DFT results

## C₁₀H₁₆ClN₃O₃ [P-1]
r2SCAN+rVV10 results
hole mass mh at 22 degrees from [110]: 2.9 m_0
hole mass mh at 23 degrees from [1−1−1]: 3.8 m_0
valence-band hole effective mass at an angle of 13° to c: 14 m_0

## lithium gold nitride (Li₇AuN₂) [Cmmm]
r²SCAN results
effective mass of holes in the c direction: 0.16 m_0
mh* (∥ a): 0.68 m_0
b-axis hole effective mass: 0.84 m_0

## barium strontium niobium oxide (Ba₃SrNb₂O₉) [P6₃/m]
r²SCAN results
m* of holes parallel to the (001) plane: 8.2 m_0
effective mass of holes in the c direction: 36 m_0

## mercury manganese iodide (HgMnI₂) [R-3m]
r2SCAN+U+rVV10 results
m* of holes parallel to the (001) plane: 1.6 m_0
effective mass of holes in the c direction: 1.7 m_0

## Sr₂Cu₃O₄Br₂ [I4/mmm]
r²SCAN results
m* of holes parallel to the (001) plane: 0.94 m_0

## RbLiTeI₆ [P312]
r2SCAN+rVV10 results
m* of holes parallel to the (001) plane: 6.0 m_0
effective mass of holes in the c direction: 25 m_0

## thallium(I) sulfide [P31m]
r2SCAN+rVV10 results
m* of holes parallel to the (001) plane: 0.91 m_0
effective mass of holes in the c direction: 0.43 m_0

## C₁₈H₁₇N₃O [P2₁]
r2SCAN+rVV10 results
m*h (∥ [10−1]): 24 m_0
b-axis hole effective mass: 27 m_0

## Cs₄B₉S₉ [P-1]
r²SCAN results
hole mass mh at 6 degrees from [101]: 4.8 m_0
hole effective mass at 7° from the normal to the ac plane: 28 m_0

## C₁₂H₂₈Cs₂MgN₁₂O₂₂ [P-1]
r2SCAN+rVV10 results
mh* (∥ a): 7.7 m_0

## sodium zinc phosphide (NaZnP) [P4/nmm]
r²SCAN results
m* of holes parallel to the (001) plane: 0.32 m_0
effective mass of holes in the c direction: 2.8 m_0

## rubidium copper titanium sulfide (RbCuTiS₃) [P2₁/m]
r²SCAN results
b-axis hole effective mass: 0.48 m_0
m*h (∥ [101]): 1.3 m_0

## potassium thallium uranium chloride (KTlUCl₆) [P-31c]
r2SCAN+U results
m* of holes parallel to the (001) plane: 14 m_0
effective mass of holes in the c direction: 13 m_0

## (C₄H₆O₆)(C₄H₄N₂) [P1]
r2SCAN+rVV10 results
mh* (2° from a): 10 m_0

## C₁₅H₇BBr₄F₂N₂ [C2/c]
r2SCAN+rVV10 results
hole effective mass at 11 degrees from the direction perpendicular to the ab plane: 9.0 m_0
mh* (11° from a): 18 m_0
b-axis hole effective mass: 46 m_0

## Ca2BrCl3 [R-3m]
r2SCAN+rVV10 results
m* of holes parallel to the (001) plane: 2.5 m_0
effective mass of holes in the c direction: 0.78 m_0